Calculated properties

orthorhombic Be2 O7 Si2 Sr1 (Pmn2₁)
functional: r²SCAN, static, by perturbation theory
largest static nonlinear optical coefficient d for parallel polarisations: 0.48 pm/V
static Kurtz–Perry effective NLO coefficient dKP: 0.37 pm/V